Calculated properties

According to r2SCAN+rVV10, lead(II,IV) oxide in Pbam has a magnetic moment per formula unit of 0.00 μB.
At the hybrid DFT (HSE06) level, titanium aluminum gallium oxide (Ti2AlGaO6) in R3 (remark: another spin order may be lower) shows a magnetic moment per formula unit of 2.0 μB.
According to DFT (r2SCAN), perovskite YRuO3 (remark: other calculations of this phase find no net moment) has a magnetic moment per formula unit of 1.0 μB.
At the DFT (r2SCAN) level, potassium lithium copper oxide (K2LiCuO2) in Fmmm shows a magnetic moment per formula unit of 0.00 μB.